Compound & Space group & Functional & Result \\
\hline
O6 Si2 Sn1 & C2 & DFT-PBEsol & volume of the unit cell (18 atoms) 254.7 Å³; volume per atom 14.15 Å³ \\
C3 Nb2 Sc1 & P$\bar{3}$m1 & DFT-r2SCAN & cell volume V 69.54 Å³; number of atoms in the cell 6 \\
Ba1 O8 Sc4 Sr1 & P$\bar{3}$1m & MACE-MPA-0 (machine-learned potential) & unit-cell volume 240.2 Å³; number of formula units Z 1; volume per atom 17.15 Å³ \\
Ru2 Sc1 V1 & P4/mmm & DFT-r2SCAN & cell volume V 58.60 Å³; number of atoms in the cell 4 \\
Pb3 S4 Sn1 & Pm$\bar{3}$m & DFT-PBEsol & unit cell volume 201.4 Å³; number of atoms in the cell 8 \\
Ce2 Co3 Ge5 & Ibam & DFT-r2SCAN & unit cell volume (Z = 4) 669.2 Å³ \\
Cu1 Sr2 & I4/mcm & DFT-PBEsol & unit cell volume 402.6 Å³; number of formula units Z 4; volume per atom 33.55 Å³ \\
Cu3 Mg3 Rh2 & Pmmm & DFT-r2SCAN & unit cell volume (8 atoms) 112.0 Å³; volume per atom 14.00 Å³ \\
NaSr6O6(O2) & P21/m & DFT-PBEsol & volume of the conventional unit cell (Z = 2) 481.8 Å³ \\
Cu2ZnAl & P-3m1 & DFT-PBEsol & cell volume 107.1 Å³; number of atoms in the cell 8 \\
Au4AgIn & Cmmm & DFT-r2SCAN & cell volume (12 atoms) 218.7 Å³ \\
L12 Pt$_{3}$Pb & Pm$\bar{3}$m & DFT (LDA) & conventional cell volume (Z = 1) 65.67 Å³ \\